- hexagonal palladium silicide: AM05 electronic density of states near the Fermi level (within about 0.2 eV) 0.207 states/eV per atom